Calculated properties

Crystal & Symmetry & Case & Method & Remark & Result \\
\hline
TmRhSn & P-62m & (10-10) surface, ending in half a plane of TmRhSn over Sn & r2SCAN meta-GGA & - & outward relaxation of surface Rh atoms relative to the slab center -0.25 Å; outward relaxation of surface Sn atoms relative to the slab center 0.09 Å; outward relaxation of surface Tm atoms relative to the slab center -0.40 Å \\
Ga4Pt2Sc3 & C2/m, no. 12 & - & r2SCAN meta-GGA & - & average atomic basin volume of scandium from Bader analysis 11.0 Å^3; average atomic basin volume of platinum from Bader analysis 25.5 Å^3; average atomic basin volume of gallium from Bader analysis 17.7 Å^3 \\
MgPt2Ag & P4/mmm & - & r2SCAN meta-GGA & - & mean imaginary part of the interband dielectric function from 800 to 2500 nm 26 \\
C13H11BF2N2O & P-1, no. 2 & - & r2SCAN+rVV10 & - & oxygen 2p occupation number per atom 4.6; O 2p-band center vs. VBM (occupied states) -4.81 eV; nitrogen 2p occupation number per atom 3.5; N 2p-band center vs. VBM (occupied states) -4.15 eV; fluorine 2p occupation number per atom 5.5; F 2p-band center vs. VBM (occupied states) -4.65 eV \\
O7Pt2Zn2 & Fd-3m, no. 227 & - & r2SCAN meta-GGA & - & E_form -0.83 eV atom⁻¹ \\
Na3PrHo2Se6 & C2/m & - & r2SCAN+rVV10 & - & Ho–Se nearest-neighbor distance 2.85 Å; Na–Se nearest-neighbor distance 2.94 Å; Pr–Se nearest-neighbor distance 2.96 Å \\
AsBiTi2 & P63/mmc, no. 194 & - & r2SCAN meta-GGA & - & bare plasma frequency ω_pl 2.14 eV; r.m.s. Fermi speed 3.02 ×10⁵ m/s; λ × ρ_0 34.8 ×10⁻¹⁶ Ω m²; minimum unscreened plasma frequency 2.11 eV; largest intraband plasma frequency 2.20 eV; ρ × λ (best axis) 34.1 ×10⁻¹⁶ Ω m² \\
Cd4Se3Te & R3m, no. 160 & mobile electrons & r2SCAN + SOC & The undoped crystal's own electrons and holes change the coefficient by 10 μV/K or more up to 10¹⁸ per cm³ at 600 K and up to 10¹⁹ at 900 K, and the second set's often at heavier doping and lower temperature too. Those values hang on the gap, and on giving electrons and holes the same relaxation time. r2SCAN usually makes a gap too narrow. HSE06 gives these bands a gap of 0.63 eV & peak relaxation-time-normalized power factor at 300 K 1.1 ×10¹⁰ W/(m K² s); peak relaxation-time-normalized power factor at 600 K 3.1 ×10¹⁰ W/(m K² s); peak relaxation-time-normalized power factor at 900 K 5.7 ×10¹⁰ W/(m K² s) \\
AgCa2N & R3m, no. 160 & - & r2SCAN meta-GGA & - & interband absorption onset energy 0.32 eV; α_s (opaque sample) 51 %; visible light transmittance of a 10 nm film 45 %; width of the hyperbolic region 0.51 eV; mean imaginary part of the interband dielectric function from 800 to 2500 nm 25 \\
Pd3TiZn & C2/c, no. 15 & - & r2SCAN meta-GGA & - & N_3d(E_F) of Ti in states/(eV·Ti atom) 1.12; N_4d(E_F) of Pd in states/(eV·Pd atom) 0.16; N_3d(E_F) of Zn in states/(eV·Zn atom) 0.009 \\
Au2Ti & I4/mmm, no. 139 & (100) in-plane biaxial strain of +1.2% & r2SCAN meta-GGA & without LO-TO splitting & maximum zone-center phonon frequency (no LO-TO splitting) 213 1/cm \\
CsMgSbTe3 & P21/m, no. 11 & - & r2SCAN+rVV10 & - & hull distance 18 meV atom⁻¹; atomization energy per atom 2.93 eV atom⁻¹; ρ_calc 4.70 g/cm³; ΔE_f with SOC -0.769 eV atom⁻¹ \\
SbPO4 & P21/m & electrons & r2SCAN + SOC & - & peak relaxation-time-normalized power factor at 300 K 14 ×10¹⁰ W/(m K² s); peak relaxation-time-normalized power factor at 600 K 33 ×10¹⁰ W/(m K² s); peak relaxation-time-normalized power factor at 900 K 45 ×10¹⁰ W/(m K² s) \\
AlHf2 & I4/mcm, no. 140 & - & DFT (PBEsol) & - & E_form -0.26 eV atom⁻¹ \\
CoCu2GaSc4 & R-3m, no. 166 & (10-10) in-plane biaxial strain of -2.4% & SG4 & - & density of states within about 0.2 eV of the Fermi energy 0.634 states/eV per atom \\
Cl2SiY2 & P-3m1, no. 164 & temperature: 300 K & r2SCAN+rVV10 & - & lattice thermal conductivity (κ_l) along [100] 11 W/m·K; κ_L along b 11 W/m·K; lattice thermal conductivity along [001] 1.3 W/m·K \\
Mn5O16Ti3 & Cm, no. 8 & - & HSE06 hybrid DFT & - & calculated bandgap energy 3.28 eV \\
YFe3Al9 & C2/m & - & r2SCAN meta-GGA & - & spontaneous magnetization 0.28 T; P(E_F) -21 % \\
mozartite CaHMnO5Si & - & - & r2SCAN+U & - & single-crystal elastic constant C44 61.2 GPa; single-crystal elastic constant C55 72.8 GPa; single-crystal elastic constant C66 50.2 GPa \\
Cd2S4TeZn3 & R3m, no. 160 & - & DFT (PBEsol) & - & V/N 22.9 Å³ per atom \\
ScMn3Ge2 & P63/mmc & - & r2SCAN meta-GGA & - & V/N 16.4 Å³ per atom \\
Ba4ScNb3O12 & Im-3m & - & r2SCAN meta-GGA & - & 450 nm reflectance 11 %; 550 nm reflectance 7 %; 633 nm reflectance 3 %; 650 nm reflectance 2 % \\
AgCaNi4 & F-43m, no. 216 & - & r2SCAN meta-GGA & - & Curie temp. 235 K; T_MF 350 K; Curie–Weiss θ 350 K; total magnon bandwidth W_mag 600 meV \\
Au2P2Se6Tl2 & C2/m, no. 12 & - & r2SCAN+rVV10 & - & calculated SOC-corrected minimum direct gap 1.17 eV \\